Ag6 Mg2 Zn3 (space group C2/m, No. 12) / r²SCAN / silver 4d occupation number per atom: 9.9 / Ag 4d-band center vs. EF (occupied states): -5.22 eV / zinc 3d occupation number per atom: 10 / Zn 3d-band center vs. EF (occupied states): -7.68 eV